DFT results

Eu2PtH4 (I4/mmm) was studied in r²SCAN, where its magnetization equals 1.73 T and its degree of spin polarisation at the Fermi energy equals 82 %.
Al4Fe3Mn (No. 139) was studied in r²SCAN, where its formation energy equals -0.21 eV atom⁻¹.
Ca5Ge2P6 (Pbam) was studied in r²SCAN, where its u_rms(Ca) along a at 298 K equals 0.098 Å, its rms displacement u_rms of Ca along [010] at T = 298 K equals 0.097 Å, its rms thermal displacement of Ca atoms parallel to c at 298 K equals 0.099 Å, its u_rms(Ge) along a at 298 K equals 0.083 Å, its rms displacement u_rms of Ge along [010] at T = 298 K equals 0.087 Å and its rms thermal displacement of Ge atoms parallel to c at 298 K equals 0.085 Å.
Ni3Pt12Zn (No. 123) was studied in r²SCAN, where its formation energy equals -0.16 eV atom⁻¹.
Within r²SCAN+rVV10, CrS8W3 (No. 187) is found to have an abs(m_spin) on Cr (SOC) of 1.70 μB.
Within r²SCAN, IrO6RhYb2 (No. 12) is found to have an Yb-5d N(E_F) per eV per Yb atom of 0.029, an Yb-4f N(E_F) per eV per Yb atom of 2.92, a Rh-4d N(E_F) per eV per Rh atom of 0.17, an Ir-5d N(E_F) per eV per Ir atom of 0.67 and an O-2p N(E_F) per eV per O atom of 0.094.
Within HSE, NaAg4Br5 (I4/mmm) is found to have a unit cell dimension a of 4.143 Å, a lattice constant c of 29.25 Å, a density of 5.649 g/cm³, an average distance from each atom to its closest neighbor of 2.905 Å, a shortest center-to-vertex distance in the Ag coordination polyhedron of 2.890 Å and a longest Ag bond length in the first coordination shell of 2.937 Å.
Within HSE, Ag3TaTe4 (No. 215) is found to have a calculated direct gap E_g^dir of 2.28 eV.
K5HF4 (R-3m) was studied in r²SCAN, where its CBM effective mass equals 0.55 m_0.
Hole carriers in O20Sn9Ti (No. 12) was studied in r²SCAN + SOC, where its Seebeck coefficient S at T = 900 K and doping concentration 1e+18 cm⁻³ equals 689 uV/K, its Seebeck coefficient S at T = 900 K and doping concentration 1e+19 cm⁻³ equals 491 uV/K, its Seebeck coefficient S at T = 900 K and doping concentration 1e+20 cm⁻³ equals 294 uV/K and its Seebeck coefficient S at T = 900 K and doping concentration 1e+21 cm⁻³ equals 110 uV/K.
CaMg5S6 (No. 12) (evaluated at temperature T = 300 K) was studied in r²SCAN, where its frequency ω at which the normalized cumulative κ_L reaches 50% equals 96 1/cm and its frequency ω at which the normalized cumulative κ_L reaches 90% equals 229 1/cm.
Within r²SCAN+rVV10 with HSE06 band edges, P213 FeSi(110) on F-43m ZnSe(110) is found to have a VBM of FeSi relative to ZnSe of 0.455 eV and a CBM of FeSi relative to ZnSe of -0.431 eV.